First-principles data

Compound  Symmetry  Theory  Remark  Result
germanium carbide  P-4m2  MS2  doubtful: it relaxed to a cell whose proportions differ from the given one's by over 8%  cell volume V 97.43 Å³; number of formula units Z 4; volume per atom 12.18 Å³
Zr4Ti2BSb2  Amm2  PET-OMat-S (machine-learned potential)  -  unit-cell volume 350.2 Å³; number of formula units Z 2
RbZr4Br5  P21/m  r2SCAN  -  cell volume V 608.4 Å³; number of atoms in the cell 20; volume per atom 30.42 Å³
TiWS3Se  P3m1  optB88-vdW  -  unit-cell volume 117.2 Å³; number of atoms in the cell 6; volume per atom 19.53 Å³